First-principles data

[r2SCAN] Pt3PdSiGe3 (I4mm): cell volume = 249.6 Å³, number of formula units Z = 2
[PET-OMat-S (machine-learned potential)] CrIn2Se4 (Imma): unit cell volume (28 atoms) = 731.1 Å³, volume per atom = 26.11 Å³
[r2SCAN] GaMoW2 (P4/nmm): cell volume V = 124.2 Å³, number of atoms in the cell = 8
[r2SCAN] Zr2O(AsO4)2 (C2/m): volume of the conventional unit cell = 743.6 Å³, number of atoms in the cell = 52, volume per atom = 14.30 Å³
[r2SCAN] ZnRu2Sc3 (P4/mmm): volume of the conventional unit cell = 102.5 Å³, number of atoms in the cell = 6
[PBE+D3(BJ)] AlB3As2P2 (Pmm2): unit-cell volume = 143.2 Å³, number of atoms in the cell = 8
[PBEsol] Pa7Ca8TeF48 (Fm-3m): unit-cell volume (Z = 4) = 5542 Å³, volume per atom = 21.65 Å³
[LDA] NaHgSbS4 (I-4): conventional cell volume (14 atoms) = 377.9 Å³
[PBEsol] La3Ru2Pb3 (C2/m): cell volume = 415.9 Å³, number of atoms in the cell = 16
[SCAN+rVV10] K2CsAs (Fm-3m): unit cell volume (16 atoms) = 552.7 Å³
[LDA] GaAl5N4AsP (P3): volume of the conventional unit cell = 161.7 Å³, number of atoms in the cell = 12
[PET-OMat-S (machine-learned potential)] Sn4NbTa3Zr2Hf2 (C2): unit cell volume = 509.4 Å³, number of formula units Z = 2, volume per atom = 21.23 Å³